DFT results

With r²SCAN, we obtain for WMoC (P3m1) a phonon-limited resistivity at 300 K of 14 μΩ cm.
Calculations on MgCu2-type ZrW2 with r²SCAN yield a phonon-limited resistivity at 300 K of 11 μΩ cm.
Calculations on PtAl2 (P-3m1) with GGA-PBEsol yield a phonon-limited resistivity at 300 K of 8 μΩ cm.
With GGA-PBEsol, we obtain for Lu2PS (R-3m) a phonon-limited resistivity at 300 K of 13 μΩ cm.
When unstrained ScB2 (P6/mmm) is measured, the resistivity is 55 μΩ cm (293 K, approximate, read from a figure). With GGA-PBEsol, we obtain for AlB2-type ScB2 (+4.5% shear strain between [11-20] and [0001]) a phonon-limited resistivity at 300 K of 8 μΩ cm.
Calculations on ScIr2In (Fm-3m) with r²SCAN yield a phonon-limited resistivity at 300 K of 8 μΩ cm.
With r²SCAN, we obtain for BaGa3Sn (I4mm) a phonon-limited resistivity at 300 K of 20 μΩ cm.
Calculations on TlCu2Se2 (I4/mmm) with GGA-PBEsol yield a phonon-limited resistivity at 300 K of 35 μΩ cm.
Calculations on WGaAl4 (P6322) with GGA-PBEsol yield a phonon-limited resistivity at 300 K of 10 μΩ cm.
Calculations on AuPd2In (P-3m1) with r²SCAN yield a phonon-limited resistivity at 300 K of 10 μΩ cm.
Calculations on ScTaC2 (R-3m) with r²SCAN yield a phonon-limited resistivity at 300 K of 18 μΩ cm.
With r²SCAN, we obtain for L12 ScPt3 (Pm-3m) (+4.5% uniaxial strain along [001]) a phonon-limited resistivity at 300 K of 20 μΩ cm.
With GGA-PBEsol, we obtain for LuLi (Pm-3m) (on the lattice of LuAu) a phonon-limited resistivity at 300 K of 32 μΩ cm.
In the lab, unstrained Cd (hcp, P63/mmc) shows a resistivity of 7.3 μΩ cm. Calculations on hcp Cd (P63/mmc) (+1.5% biaxial strain in the (10-10) plane) with GGA-PBEsol yield a phonon-limited resistivity at 300 K of 10 μΩ cm.
Measurements on Os (hexagonal close packed, P63/mmc) at ambient pressure find a resistivity of 9.5 μΩ cm (293 K). With r²SCAN, we obtain for Os (P63/mmc) (at 6 GPa) a phonon-limited resistivity at 300 K of 7 μΩ cm.
Experiment gives CoSi2 (Fm-3m) a resistivity of 15 μΩ cm (single crystal, 298 K, high residual resistivity from defects). Calculations on CaF2-type CoSi2 with r²SCAN yield a phonon-limited resistivity at 300 K of 9 μΩ cm.